DFT results

Calculations on InTi2Zr (P4/mmm) with DFT (r2SCAN) yield a net magnetization of 0.00 μB per atom.